SnGeF6 (P3)
functional: r2SCAN meta-GGA
conventional cell volume: 115.8 Å³
number of formula units Z: 1